DFT results

Within r2SCAN+rVV10, the (100) surface of CsAg2VO4 (space group I-42m) (atoms: as cut) is found to have a depth of the valence band maximum below the vacuum level in semilocal DFT of 6.09 eV and a surface semilocal EA of 4.18 eV.
The (010) facet of orthorhombic Ti2Fe3Si (space group Immm, orthorhombic) was studied in r2SCAN+rVV10, where its depth of the valence band maximum below the vacuum level in semilocal DFT equals 4.28 eV and its surface semilocal EA equals 3.90 eV.
Within r2SCAN+rVV10, the (010) facet of orthorhombic ZnInAsSe (space group Pmn21, orthorhombic) is found to have a depth of the valence band maximum below the vacuum level in semilocal DFT of 5.20 eV and a surface semilocal EA of 4.53 eV.
The (110) facet of orthorhombic TlCuO2 (space group Cmcm, orthorhombic) (against: TiO2) was studied in r2SCAN+rVV10, where its depth of the valence band maximum below the vacuum level in semilocal DFT equals 4.52 eV and its surface semilocal EA equals 4.17 eV.
Within r2SCAN+U+rVV10, the (010) surface of Ni3Mo4O15 (space group P-1) is found to have a depth of the valence band maximum below the vacuum level in semilocal DFT of 9.48 eV and a surface semilocal EA of 6.93 eV.